formula; space group; system; functional; remark; result
amorphous Zn38Ga37In25 oxide; -; -; r²SCAN+rVV10; a learned potential made the glass; "mean Born charge of Ga 2.87 e; mean Born charge of In 3.18 e; mean Born charge of O -2.03 e; mean Born charge of Zn 2.13 e"
Mn3Ni4Ge; P4/mmm; (100) surface; r2SCAN; -; γ_surf 1.89 J/m^2
HgAu2Se2; No. 12; -; r²SCAN+rVV10 shifted to the HSE06 gap; -; "calculated absorption onset relative to the band gap 0.01 eV; E_onset (direct absorption, α = 10/μm) 2.47 eV; direct-transition absorption coefficient α(589 nm) 2.0 per μm; limiting efficiency of a 0.5-micrometre-thick solar cell based on the direct absorption spectrum 20.8 %"
L10 CuAu; No. 123; -; r2SCAN; -; "stiffness coefficient c11 174 GPa; stiffness coefficient c12 149 GPa; stiffness coefficient c13 153 GPa; stiffness coefficient c33 166 GPa; stiffness coefficient c44 66.8 GPa; stiffness coefficient c66 38.8 GPa"